Compound  Symmetry  Functional  Volume of the unit cell (Z = 1) [Å³]
NbPtS₄  P2/m, #10  rev-vdW-DF2  117.2